Calculated properties

- Hf3Si4C7 (No. 160): PBEsol volume 12.5 Å³ per atom